When hole-type charge carriers in body-centered orthorhombic BeH₂ is calculated with r²SCAN with spin–orbit coupling, the Seebeck coefficient at 900 K and a carrier concentration of 1e+18 cm⁻³ is 806 uV/K, the Seebeck coefficient at 900 K and a carrier concentration of 1e+19 cm⁻³ is 608 uV/K, the Seebeck coefficient at 900 K and a carrier concentration of 1e+20 cm⁻³ is 410 uV/K and the Seebeck coefficient at 900 K and a carrier concentration of 1e+21 cm⁻³ is 217 uV/K.
When electrons in Sr2GaNbO6 (I4/m) is calculated with r²SCAN with spin–orbit coupling, the Seebeck coefficient at 900 K and a carrier concentration of 1e+18 cm⁻³ is -841 uV/K, the Seebeck coefficient at 900 K and a carrier concentration of 1e+19 cm⁻³ is -643 uV/K, the Seebeck coefficient at 900 K and a carrier concentration of 1e+20 cm⁻³ is -444 uV/K and the Seebeck coefficient at 900 K and a carrier concentration of 1e+21 cm⁻³ is -248 uV/K.
We ran r²SCAN with spin–orbit coupling on n-type conduction in Ge1 K1 S4 Tb1 (P2₁) and found that its Seebeck coefficient at 900 K and a carrier concentration of 1e+18 cm⁻³ is -718 uV/K, its Seebeck coefficient at 900 K and a carrier concentration of 1e+19 cm⁻³ is -520 uV/K, its Seebeck coefficient at 900 K and a carrier concentration of 1e+20 cm⁻³ is -322 uV/K and its Seebeck coefficient at 900 K and a carrier concentration of 1e+21 cm⁻³ is -126 uV/K.
When hole-type charge carriers in Ca1 O6 Sn1 Te1 (P312) is calculated with HSE06 with spin–orbit coupling (remark: The holes are so heavy that they may hop rather than move in bands, which the calculation assumes), the Seebeck coefficient at 900 K and a carrier concentration of 1e+18 cm⁻³ is 895 uV/K, the Seebeck coefficient at 900 K and a carrier concentration of 1e+19 cm⁻³ is 696 uV/K, the Seebeck coefficient at 900 K and a carrier concentration of 1e+20 cm⁻³ is 498 uV/K and the Seebeck coefficient at 900 K and a carrier concentration of 1e+21 cm⁻³ is 301 uV/K.
We ran HSE06 with spin–orbit coupling on holes in K2NaYF6 (Fm-3m) (remark: The holes are so heavy that they may hop rather than move in bands, which the calculation assumes) and found that its Seebeck coefficient at 900 K and a carrier concentration of 1e+18 cm⁻³ is 903 uV/K, its Seebeck coefficient at 900 K and a carrier concentration of 1e+19 cm⁻³ is 704 uV/K, its Seebeck coefficient at 900 K and a carrier concentration of 1e+20 cm⁻³ is 506 uV/K and its Seebeck coefficient at 900 K and a carrier concentration of 1e+21 cm⁻³ is 307 uV/K.
When hole-type charge carriers in Au1 Bi1 S1 Se1 (R3m) is calculated with HSE06 with spin–orbit coupling, the Seebeck coefficient at 900 K and a carrier concentration of 1e+18 cm⁻³ is 22 uV/K, the Seebeck coefficient at 900 K and a carrier concentration of 1e+19 cm⁻³ is 504 uV/K, the Seebeck coefficient at 900 K and a carrier concentration of 1e+20 cm⁻³ is 381 uV/K and the Seebeck coefficient at 900 K and a carrier concentration of 1e+21 cm⁻³ is 188 uV/K.
We ran r²SCAN with spin–orbit coupling on hole-type charge carriers in Ba2 Ga2 Mg1 P4 (C2/m) (remark: The undoped crystal's own electrons and holes change the coefficient by 10 μV/K or more up to 10¹⁹ per cm³ at 600 K and up to 10²⁰ at 900 K, and the second set's often at heavier doping and lower temperature too. Those values, of which some even have their sign reversed, hang on the gap, and on giving electrons and holes the same relaxation time. r2SCAN usually makes a gap too narrow. HSE06 gives these bands a gap of 0.91 eV) and found that its Seebeck coefficient at 900 K and a carrier concentration of 1e+18 cm⁻³ is -49 uV/K, its Seebeck coefficient at 900 K and a carrier concentration of 1e+19 cm⁻³ is 127 uV/K, its Seebeck coefficient at 900 K and a carrier concentration of 1e+20 cm⁻³ is 316 uV/K and its Seebeck coefficient at 900 K and a carrier concentration of 1e+21 cm⁻³ is 139 uV/K.
We ran r²SCAN with spin–orbit coupling on hole-type charge carriers in Al2 O3 (C2/m) and found that its Seebeck coefficient at 900 K and a carrier concentration of 1e+18 cm⁻³ is 776 uV/K, its Seebeck coefficient at 900 K and a carrier concentration of 1e+19 cm⁻³ is 578 uV/K, its Seebeck coefficient at 900 K and a carrier concentration of 1e+20 cm⁻³ is 380 uV/K and its Seebeck coefficient at 900 K and a carrier concentration of 1e+21 cm⁻³ is 186 uV/K.
We ran HSE06 with spin–orbit coupling on hole-type charge carriers in orthorhombic CaTiO₃ (Pnma) and found that its Seebeck coefficient at 900 K and a carrier concentration of 1e+18 cm⁻³ is 907 uV/K, its Seebeck coefficient at 900 K and a carrier concentration of 1e+19 cm⁻³ is 709 uV/K, its Seebeck coefficient at 900 K and a carrier concentration of 1e+20 cm⁻³ is 511 uV/K and its Seebeck coefficient at 900 K and a carrier concentration of 1e+21 cm⁻³ is 315 uV/K.
We ran r²SCAN with spin–orbit coupling on holes in Sr5Te4S (I4/mmm) and found that its Seebeck coefficient at 900 K and a carrier concentration of 1e+18 cm⁻³ is 588 uV/K, its Seebeck coefficient at 900 K and a carrier concentration of 1e+19 cm⁻³ is 391 uV/K, its Seebeck coefficient at 900 K and a carrier concentration of 1e+20 cm⁻³ is 208 uV/K and its Seebeck coefficient at 900 K and a carrier concentration of 1e+21 cm⁻³ is 81 uV/K.
When n-type conduction in LiAsF₆·3H₂O (P6₃mc) is calculated with HSE06 with spin–orbit coupling, the Seebeck coefficient at 900 K and a carrier concentration of 1e+18 cm⁻³ is -624 uV/K, the Seebeck coefficient at 900 K and a carrier concentration of 1e+19 cm⁻³ is -426 uV/K, the Seebeck coefficient at 900 K and a carrier concentration of 1e+20 cm⁻³ is -234 uV/K and the Seebeck coefficient at 900 K and a carrier concentration of 1e+21 cm⁻³ is -69 uV/K.
We ran HSE06 with spin–orbit coupling on hole-type charge carriers in PbSb2O6-type SrSb₂O₆ (P-31m) (remark: The holes are so heavy that they may hop rather than move in bands, which the calculation assumes) and found that its Seebeck coefficient at 900 K and a carrier concentration of 1e+18 cm⁻³ is 906 uV/K, its Seebeck coefficient at 900 K and a carrier concentration of 1e+19 cm⁻³ is 708 uV/K, its Seebeck coefficient at 900 K and a carrier concentration of 1e+20 cm⁻³ is 509 uV/K and its Seebeck coefficient at 900 K and a carrier concentration of 1e+21 cm⁻³ is 312 uV/K.
When holes in CaNbVO6 (P-31c) is calculated with r²SCAN with spin–orbit coupling, the Seebeck coefficient at 900 K and a carrier concentration of 1e+18 cm⁻³ is 856 uV/K, the Seebeck coefficient at 900 K and a carrier concentration of 1e+19 cm⁻³ is 658 uV/K, the Seebeck coefficient at 900 K and a carrier concentration of 1e+20 cm⁻³ is 460 uV/K and the Seebeck coefficient at 900 K and a carrier concentration of 1e+21 cm⁻³ is 263 uV/K.
We ran HSE06 with spin–orbit coupling on hole-type charge carriers in Ge1 S3 Sn1 (P2₁/c) and found that its Seebeck coefficient at 900 K and a carrier concentration of 1e+18 cm⁻³ is 620 uV/K, its Seebeck coefficient at 900 K and a carrier concentration of 1e+19 cm⁻³ is 422 uV/K, its Seebeck coefficient at 900 K and a carrier concentration of 1e+20 cm⁻³ is 234 uV/K and its Seebeck coefficient at 900 K and a carrier concentration of 1e+21 cm⁻³ is 95 uV/K.
We ran r²SCAN with spin–orbit coupling on n-type conduction in ordered Cd₀.₅Zn₀.₅Se (P-4m2) and found that its Seebeck coefficient at 900 K and a carrier concentration of 1e+18 cm⁻³ is -366 uV/K, its Seebeck coefficient at 900 K and a carrier concentration of 1e+19 cm⁻³ is -182 uV/K and its Seebeck coefficient at 900 K and a carrier concentration of 1e+20 cm⁻³ is -63 uV/K.
When n-type conduction in Cu2 Se3 Si1 (Cmc2₁) is calculated with r²SCAN with spin–orbit coupling (remark: The undoped crystal's own electrons and holes change the coefficient by 10 μV/K or more up to 10¹⁸ per cm³ at 900 K, and the second set's often at heavier doping and lower temperature too. Those values hang on the gap, and on giving electrons and holes the same relaxation time. r2SCAN usually makes a gap too narrow. HSE06 gives these bands a gap of 1.68 eV), the Seebeck coefficient at 900 K and a carrier concentration of 1e+18 cm⁻³ is -539 uV/K, the Seebeck coefficient at 900 K and a carrier concentration of 1e+19 cm⁻³ is -425 uV/K, the Seebeck coefficient at 900 K and a carrier concentration of 1e+20 cm⁻³ is -252 uV/K and the Seebeck coefficient at 900 K and a carrier concentration of 1e+21 cm⁻³ is -105 uV/K.
We ran r²SCAN with spin–orbit coupling on hole-type charge carriers in O4 Sr1 Y2 (Cmcm) and found that its Seebeck coefficient at 900 K and a carrier concentration of 1e+18 cm⁻³ is 840 uV/K, its Seebeck coefficient at 900 K and a carrier concentration of 1e+19 cm⁻³ is 642 uV/K, its Seebeck coefficient at 900 K and a carrier concentration of 1e+20 cm⁻³ is 444 uV/K and its Seebeck coefficient at 900 K and a carrier concentration of 1e+21 cm⁻³ is 249 uV/K.
When electrons in Ca2GeO4 (Fddd) is calculated with HSE06 with spin–orbit coupling, the Seebeck coefficient at 900 K and a carrier concentration of 1e+18 cm⁻³ is -528 uV/K, the Seebeck coefficient at 900 K and a carrier concentration of 1e+19 cm⁻³ is -331 uV/K and the Seebeck coefficient at 900 K and a carrier concentration of 1e+20 cm⁻³ is -151 uV/K.
When n-type conduction in Al2 O4 Sr1 (C2) is calculated with r²SCAN with spin–orbit coupling, the Seebeck coefficient at 900 K and a carrier concentration of 1e+18 cm⁻³ is -531 uV/K, the Seebeck coefficient at 900 K and a carrier concentration of 1e+19 cm⁻³ is -335 uV/K and the Seebeck coefficient at 900 K and a carrier concentration of 1e+20 cm⁻³ is -154 uV/K.
We ran HSE06 with spin–orbit coupling on electrons in Ruddlesden-Popper Sr2HfO4 (I4/mmm) and found that its Seebeck coefficient at 900 K and a carrier concentration of 1e+18 cm⁻³ is -626 uV/K, its Seebeck coefficient at 900 K and a carrier concentration of 1e+19 cm⁻³ is -428 uV/K, its Seebeck coefficient at 900 K and a carrier concentration of 1e+20 cm⁻³ is -233 uV/K and its Seebeck coefficient at 900 K and a carrier concentration of 1e+21 cm⁻³ is -71 uV/K.
When n-type conduction in Ba1 S2 Te1 (Imm2) is calculated with HSE06 with spin–orbit coupling, the Seebeck coefficient at 900 K and a carrier concentration of 1e+18 cm⁻³ is -718 uV/K, the Seebeck coefficient at 900 K and a carrier concentration of 1e+19 cm⁻³ is -520 uV/K, the Seebeck coefficient at 900 K and a carrier concentration of 1e+20 cm⁻³ is -325 uV/K and the Seebeck coefficient at 900 K and a carrier concentration of 1e+21 cm⁻³ is -151 uV/K.
We ran r²SCAN with spin–orbit coupling on n-type conduction in C1 In1 Y3 (Pm-3m) (remark: The undoped crystal's own electrons and holes change the coefficient by 10 μV/K or more up to 10²⁰ per cm³ at 300 K, up to 10²⁰ at 600 K and up to 10²¹ at 900 K, and the second set's often at heavier doping and lower temperature too. Those values hang on the overlap, and on giving electrons and holes the same relaxation time. r2SCAN can close a real gap. HSE06 gives these bands no gap) and found that its Seebeck coefficient at 900 K and a carrier concentration of 1e+18 cm⁻³ is -22 uV/K, its Seebeck coefficient at 900 K and a carrier concentration of 1e+19 cm⁻³ is -24 uV/K, its Seebeck coefficient at 900 K and a carrier concentration of 1e+20 cm⁻³ is -44 uV/K and its Seebeck coefficient at 900 K and a carrier concentration of 1e+21 cm⁻³ is -91 uV/K.
When holes in BaCuGaF6 (C2) is calculated with r²SCAN with spin–orbit coupling (remark: The holes are so heavy that they may hop rather than move in bands, which the calculation assumes), the Seebeck coefficient at 900 K and a carrier concentration of 1e+18 cm⁻³ is 812 uV/K, the Seebeck coefficient at 900 K and a carrier concentration of 1e+19 cm⁻³ is 620 uV/K, the Seebeck coefficient at 900 K and a carrier concentration of 1e+20 cm⁻³ is 421 uV/K and the Seebeck coefficient at 900 K and a carrier concentration of 1e+21 cm⁻³ is 217 uV/K.
We ran HSE06 with spin–orbit coupling on n-type conduction in K2 Mo1 O4 (C2/m) and found that its Seebeck coefficient at 900 K and a carrier concentration of 1e+18 cm⁻³ is -782 uV/K, its Seebeck coefficient at 900 K and a carrier concentration of 1e+19 cm⁻³ is -584 uV/K, its Seebeck coefficient at 900 K and a carrier concentration of 1e+20 cm⁻³ is -386 uV/K and its Seebeck coefficient at 900 K and a carrier concentration of 1e+21 cm⁻³ is -193 uV/K.